DFT results

DFT (r2SCAN) gives Lu$_3$LaS$_6$ in P2$_1$/m a total spin moment of 0.00 μB/formula unit.